At the GW (G₀W₀@PBE) level, antifluorite Na2Se in Fm-3m (+1% biaxial strain in the (111) plane, other dimensions held) shows a calculated min. direct gap of 3.469 eV.
At the GFN1-xTB (tight binding) level, B3N2As in I-4m2, no. 119 (uniaxial strain ε = -3% along [100]) shows a calculated min. direct gap of 3.111 eV.
According to HSE06@PBE, thortveitite-type YDS has a calculated min. direct gap of 6.692 eV.
At the DFT (r2SCAN) level, InGaB2N4 in P-42m, no. 111 shows a calculated min. direct gap of 2.286 eV.